We ran r2SCAN+rVV10 with HSE06 band edges on a selenium self-interstitial (Se_i) in antifluorite sodium selenide (in the growth limit that most favours this defect) (remark: further charges may be stable) and found that its formation energy at the VBM for charge state +3 is 1.04 eV, its formation energy at the VBM for charge state +2 is 0.39 eV, its formation energy at the VBM for charge state +1 is 0.81 eV, its formation energy at the VBM for charge state 0 is 1.19 eV, its formation energy at the VBM for charge state -1 is 3.52 eV and its formation energy at the VBM for charge state -2 is 6.04 eV.
When Si vacancy in CaAlSiO4F (C2/c) (in the growth that favours it most) is calculated with r2SCAN with HSE06 band edges, the formation energy at the VBM for charge state +2 is 2.90 eV, the formation energy at the VBM for charge state +1 is 4.79 eV, the formation energy at the VBM for charge state 0 is 7.26 eV and the formation energy at the VBM for charge state -1 is 10.13 eV.
When Te on Se's site in Be5Te3Se2 (I-4m2) (in the growth that favours it most) is calculated with r2SCAN with HSE06 band edges, the formation energy at the VBM for charge state 0 is -0.05 eV.
We ran r2SCAN+rVV10 with HSE06 band edges on a selenium vacancy (V_Se) in monoclinic HgZn2Se3 (Cc, No. 9) (Wyckoff site 4a, (x, y, z) = (0.14, 0.09, 0.4), atomic chemical potentials minimizing the defect formation energy) and found that its formation energy at the VBM for charge state +2 is 0.52 eV, its formation energy at the VBM for charge state 0 is 1.58 eV, its formation energy at the VBM for charge state -1 is 3.21 eV and its formation energy at the VBM for charge state -2 is 4.50 eV.